First-principles data

formula & symmetry & functional & result \\
\hline
MoSiO2 & P3m1 & rev-vdW-DF2 & cell volume V 46.18 Å³; number of formula units Z 1 \\
La3Ir2In2Si2 & P-4m2 & DFT (PBEsol) & cell volume V 206.0 Å³; number of atoms in the cell 9 \\
Pt$_{3}$Pd & I4/mmm & DFT (PBEsol) & cell volume (Z = 2) 119.0 Å³ \\
Sc4GeO8 & C2/m & DFT (PBEsol) & conventional cell volume 307.8 Å³; number of formula units Z 2 \\